DFT results

Cu₂Bi₂YO₄Se₂ (space group I4/mmm, #139) by r²SCAN+rVV10 => (s11 + s12) at T = 0 K 4.81 1/TPa, compliance coefficient S13 (0 K) -2.04 1/TPa, compliance coefficient S33 (0 K) 12.8 1/TPa
PtScSi (space group Pnma, #62) by r2SCAN => compliance coefficient S11 (0 K) 5.41 1/TPa, compliance coefficient S22 (0 K) 5.74 1/TPa, compliance coefficient S33 (0 K) 6.06 1/TPa, compliance coefficient S12 (0 K) -0.81 1/TPa, compliance coefficient S13 (0 K) -1.45 1/TPa, compliance coefficient S23 (0 K) -3.12 1/TPa
Sc2GeSe (space group R-3m) by r2SCAN => (s11 + s12) at T = 0 K 6.87 1/TPa, compliance coefficient S13 (0 K) -2.51 1/TPa, compliance coefficient S33 (0 K) 9.10 1/TPa
MnNiSi (space group Pnma) by r2SCAN => compliance coefficient S11 (0 K) 7.17 1/TPa, compliance coefficient S22 (0 K) 7.69 1/TPa, compliance coefficient S33 (0 K) 4.09 1/TPa, compliance coefficient S12 (0 K) -3.62 1/TPa, compliance coefficient S13 (0 K) -0.71 1/TPa, compliance coefficient S23 (0 K) -1.74 1/TPa
ordered CdTe₀.₂S₀.₈ (space group I-4m2, #119) by r²SCAN+rVV10 => (s11 + s12) at T = 0 K 24.5 1/TPa, compliance coefficient S13 (0 K) -19.6 1/TPa, compliance coefficient S33 (0 K) 46.8 1/TPa
tetragonal silver gallium disulfide by r2SCAN => (s11 + s12) at T = 0 K 16.5 1/TPa, compliance coefficient S13 (0 K) -12.3 1/TPa, compliance coefficient S33 (0 K) 31.2 1/TPa